First-principles data

When tetragonal GdCo2Si2 (I4/mmm) is calculated with PBEsol, the unit cell volume (Z = 2) is 143.6 Å³.
When monoclinic C17H19NO3 (P2_1) is calculated with r2SCAN+rVV10, the cell volume V (Z = 2) is 697.6 Å³ and the volume per atom is 8.720 Å³.
When KNaCdPbS4 (C2) is calculated with r2SCAN, the unit cell volume (16 atoms) is 440.2 Å³ and the volume per atom is 27.52 Å³.
We ran PET-OMat-S (machine-learned potential) on orthorhombic PdNiSi2 (Pmn2_1) and found that its unit cell volume is 109.1 Å³, its number of atoms in the cell is 8 and its volume per atom is 13.63 Å³.
We ran HSE06 on CdRhPdZn (F-43m) and found that its volume of the unit cell is 243.6 Å³ and its number of atoms in the cell is 16.
When Li3VO4 (P2/c) is calculated with PET-MAD-S 1.6+D3(BJ) (machine-learned potential), the volume of the unit cell (16 atoms) is 131.7 Å³ and the volume per atom is 8.229 Å³.
We ran PBEsol on orthorhombic Ba2PbF6 (Immm) and found that its volume of the conventional unit cell (Z = 2) is 335.6 Å³.
When tetragonal RbAg2NbS4 (I-42m) is calculated with HSE06, the cell volume V is 420.2 Å³, the number of formula units Z is 2 and the volume per atom is 26.26 Å³.
When Ca2MgNP (P4/mmm) is calculated with PBEsol, the unit cell volume is 91.38 Å³ and the number of formula units Z is 1.
When FeAlRh2O6 (R3) is calculated with r2SCAN+U, the unit cell volume (hexagonal axes) is 300.6 Å³, the number of atoms in the cell is 30 and the volume per atom is 10.02 Å³.
When rhombohedral InSn2Sb (R3m) is calculated with r2SCAN+rVV10, the unit cell volume (hexagonal axes, 12 atoms) is 418.2 Å³ and the volume per atom is 34.85 Å³.
We ran r2SCAN on monoclinic La2AlGeO6 (C2/m) and found that its unit-cell volume (Z = 2) is 240.0 Å³.